Computed values

Compound, Symmetry, Method, Result
Hf5PdSb3, "P6_3/mcm, no. 193", r2SCAN, "electrons per atom (filled shells, Hf 5d) 3.3; band centre from the Fermi level (filled shells, Hf 5d) -2.36 eV; electrons per atom (filled shells, Pd 4d) 9.2; band centre from the Fermi level (filled shells, Pd 4d) -3.84 eV; electrons per atom (filled shells, Sb 5s) 1.4; band centre from the Fermi level (filled shells, Sb 5s) -10.60 eV"
Ba6NSe2I3, C2/m, r2SCAN+rVV10, "electrons per atom (filled shells, Ba 5p) 6.0; band centre from the Fermi level (filled shells, Ba 5p) -14.74 eV; electrons per atom (filled shells, N 2p) 4.7; band centre from the Fermi level (filled shells, N 2p) -2.21 eV; electrons per atom (filled shells, Se 4p) 5.3; band centre from the Fermi level (filled shells, Se 4p) -3.87 eV"
CaSnI4, "C2/m, no. 12", r2SCAN+rVV10, "electrons per atom (filled shells, Sn 5s) 2.0; band centre from the valence band top (filled shells, Sn 5s) -5.44 eV; electrons per atom (filled shells, Sn 5p) 1.7; electrons per atom (filled shells, I 5p) 5.4; band centre from the valence band top (filled shells, I 5p) -2.16 eV"
Sc4Pd2Cu, "R-3m, no. 166", r2SCAN, "electrons per atom (filled shells, Sc 3d) 1.8; band centre from the Fermi level (filled shells, Sc 3d) -1.92 eV; electrons per atom (filled shells, Pd 4d) 9.2; band centre from the Fermi level (filled shells, Pd 4d) -3.94 eV; electrons per atom (filled shells, Cu 3d) 9.7; band centre from the Fermi level (filled shells, Cu 3d) -3.29 eV"
TlPa2Cl8, "P-1, no. 2", r2SCAN+rVV10, "electrons per atom (filled shells, Cl 3p) 5.3; band centre from the Fermi level (filled shells, Cl 3p) -5.10 eV"
BaNiIr2, "R3m, no. 160", r2SCAN, "electrons per atom (filled shells, Ba 5p) 6.0; band centre from the Fermi level (filled shells, Ba 5p) -13.36 eV; electrons per atom (filled shells, Ni 3d) 8.8; band centre from the Fermi level (filled shells, Ni 3d) -1.58 eV; electrons per atom (filled shells, Ir 5d) 8.0; band centre from the Fermi level (filled shells, Ir 5d) -2.96 eV"
C22H12Cl2, "P2_1/c, no. 14", r2SCAN+rVV10, "electrons per atom (filled shells, C 2p) 3.0; electrons per atom (filled shells, H 1s) 0.7; band centre from the valence band top (filled shells, H 1s) -6.87 eV; electrons per atom (filled shells, Cl 3p) 5.1; band centre from the valence band top (filled shells, Cl 3p) -4.64 eV"
La2SbO, "P4/nmm, no. 129", r2SCAN+rVV10, "electrons per atom (filled shells, La 5d) 1.8; band centre from the Fermi level (filled shells, La 5d) -3.20 eV; electrons per atom (filled shells, La 4f) 0.2; band centre from the Fermi level (filled shells, La 4f) -3.26 eV; electrons per atom (filled shells, Sb 5s) 1.5; band centre from the Fermi level (filled shells, Sb 5s) -9.47 eV"
Fe7Al3H2, Cmmm, r2SCAN, "electrons per atom (filled shells, Fe 3d) 6.8; band centre from the Fermi level (filled shells, Fe 3d) -3.03 eV; electrons per atom (filled shells, Al 3p) 2.7; band centre from the Fermi level (filled shells, Al 3p) -4.00 eV; electrons per atom (filled shells, H 1s) 1.2; band centre from the Fermi level (filled shells, H 1s) -8.60 eV"
C10H14LiN5O3, P-1, r2SCAN+rVV10, "electrons per atom (filled shells, H 1s) 0.8; band centre from the valence band top (filled shells, H 1s) -4.85 eV"
Ti4Rh5Cu, "P4/mmm, no. 123", r2SCAN, "electrons per atom (filled shells, Ti 3d) 2.7; band centre from the Fermi level (filled shells, Ti 3d) -2.94 eV; electrons per atom (filled shells, Rh 4d) 8.3; band centre from the Fermi level (filled shells, Rh 4d) -3.42 eV; electrons per atom (filled shells, Cu 3d) 9.7; band centre from the Fermi level (filled shells, Cu 3d) -2.65 eV"
CeNiGa6, "P4/mmm, no. 123", r2SCAN, "electrons per atom (filled shells, Ga 4s) 1.0; band centre from the Fermi level (filled shells, Ga 4s) -7.07 eV; electrons per atom (filled shells, Ga 4p) 2.1; band centre from the Fermi level (filled shells, Ga 4p) -3.85 eV"
Sc2Co5InB2, "P4/mbm, no. 127", r2SCAN, "electrons per atom (filled shells, In 5p) 2.6; band centre from the Fermi level (filled shells, In 5p) -3.34 eV; electrons per atom (filled shells, B 2p) 2.7; band centre from the Fermi level (filled shells, B 2p) -3.99 eV"
Ba3CeZrS6, "R-3c, no. 167", r2SCAN+rVV10, "electrons per atom (filled shells, S 3p) 5.0; band centre from the valence band top (filled shells, S 3p) -3.69 eV"
ordered RbI0.8Br0.2, "Immm, no. 71", r2SCAN+rVV10, "electrons per atom (filled shells, Rb 4p) 6.0; band centre from the valence band top (filled shells, Rb 4p) -9.36 eV; electrons per atom (filled shells, I 5p) 5.8; band centre from the valence band top (filled shells, I 5p) -0.45 eV; electrons per atom (filled shells, Br 4p) 5.8; band centre from the valence band top (filled shells, Br 4p) -0.88 eV"
ZnHfF6, "R-3, no. 148", r2SCAN, "electrons per atom (filled shells, Zn 3d) 10; band centre from the valence band top (filled shells, Zn 3d) -2.14 eV; electrons per atom (filled shells, Hf 5d) 1.4; band centre from the valence band top (filled shells, Hf 5d) -3.08 eV; electrons per atom (filled shells, F 2p) 5.6; band centre from the valence band top (filled shells, F 2p) -2.19 eV"
Ba2AuSnSe5, "Cmc2_1, no. 36", r2SCAN+rVV10, "electrons per atom (filled shells, Ba 5p) 6.0; band centre from the Fermi level (filled shells, Ba 5p) -12.47 eV; electrons per atom (filled shells, Au 5d) 9.5; band centre from the Fermi level (filled shells, Au 5d) -3.82 eV; electrons per atom (filled shells, Sn 5s) 1.3; band centre from the Fermi level (filled shells, Sn 5s) -7.62 eV"
La2Ni4GaSb3, "P-4m2, no. 115", r2SCAN, "electrons per atom (filled shells, Ga 4s) 1.3; band centre from the Fermi level (filled shells, Ga 4s) -6.39 eV; electrons per atom (filled shells, Ga 4p) 2.2; band centre from the Fermi level (filled shells, Ga 4p) -2.97 eV; electrons per atom (filled shells, Sb 5s) 1.5; band centre from the Fermi level (filled shells, Sb 5s) -10.15 eV"
Cu3(AsF6)F6, "Im-3m, no. 229", r2SCAN, "electrons per atom (filled shells, F 2p) 5.6; band centre from the Fermi level (filled shells, F 2p) -3.91 eV"
Cs4Pr6OsI13, "C2/m, no. 12", r2SCAN+rVV10, "electrons per atom (filled shells, I 5p) 5.4; band centre from the valence band top (filled shells, I 5p) -4.25 eV"
Ni3IrGa2, "P2/m, no. 10", r2SCAN, "electrons per atom (filled shells, Ni 3d) 8.9; band centre from the Fermi level (filled shells, Ni 3d) -2.09 eV; electrons per atom (filled shells, Ir 5d) 8.0; band centre from the Fermi level (filled shells, Ir 5d) -3.38 eV; electrons per atom (filled shells, Ga 4s) 1.1; band centre from the Fermi level (filled shells, Ga 4s) -7.82 eV"
C6H5BF2O2, "P2_1/c, no. 14", r2SCAN+rVV10, "electrons per atom (filled shells, C 2p) 2.7; band centre from the valence band top (filled shells, C 2p) -4.66 eV; electrons per atom (filled shells, H 1s) 0.6; band centre from the valence band top (filled shells, H 1s) -6.30 eV; electrons per atom (filled shells, B 2p) 1.3; band centre from the valence band top (filled shells, B 2p) -5.18 eV"
N-wollastonite (YSiO2N), "C2/c, no. 15", r2SCAN, "electrons per atom (filled shells, N 2p) 4.5; band centre from the valence band top (filled shells, N 2p) -1.90 eV"
Cs2KAuO2, "P4_2/mnm, no. 136", r2SCAN+rVV10, "electrons per atom (filled shells, Cs 5p) 5.9; band centre from the valence band top (filled shells, Cs 5p) -8.57 eV; electrons per atom (filled shells, K 3p) 5.9; band centre from the valence band top (filled shells, K 3p) -14.68 eV; electrons per atom (filled shells, Au 5d) 9.4; band centre from the valence band top (filled shells, Au 5d) -3.48 eV"